First-principles data

r2SCAN meta-GGA run on huntite CaMg3C4O12, 600 K finished: frequency below which heat is carried (50%) = 114 cm-1, frequency below which heat is carried (90%) = 317 cm-1
DFT (PBEsol) run on AlZr2Mg [No. 123], neutral zirconium vacancy, 36-atom supercell finished: density of states within about 0.4 eV of the Fermi level = 0.813 states/eV per atom
DFT (PBEsol) run on Al4GaN5 [No. 82] finished: elastic constant C44 = 172.1 GPa, highest zone-centre vibration of the computed cell = 717.4 cm⁻¹, Poisson's ratio (Hill average) = 0.255, Vickers hardness (empirical estimate) = 17.48 GPa, longitudinal speed of sound in a polycrystal = 9.553 km/s, transverse speed of sound in a polycrystal = 5.476 km/s
r²SCAN+rVV10 run on ZnN2O2F4 [No. 14] finished: shear modulus = 15 GPa, Young's modulus = 39 GPa
r²SCAN+rVV10 shifted to the HSE06 gap run on SnN2H4F2 [No. 12] finished: onset of direct absorption at 1 per μm = 5.99 eV, theoretical onset above band gap = 1.26 eV, onset of direct absorption at 10 per μm = 6.78 eV, direct absorption at 589 nm = 0.00 per μm, efficiency of an ideal solar cell 0.5 μm thick by direct absorption = 0.0 %
HSE06 hybrid DFT run on a-O60Sc40, substitutional silicon impurity at the scandium site, mean value for the sites sampled (remark: this method failed its lab check; a learned potential made the glass) finished: transition level above valence band (+1/-1) = 4.75 eV, transition level below conduction band (+1/-1) = 0.73 eV
r2SCAN meta-GGA run on Al2In2P3As [No. 160], -1% uniaxial strain parallel to [0001] finished: mean transverse strain = 0.225 %
r2SCAN meta-GGA run on RuV7 [No. 229] finished: Poisson ratio = 0.43, density = 7.21 g/cm³, hydrostatic bulk modulus = 214 GPa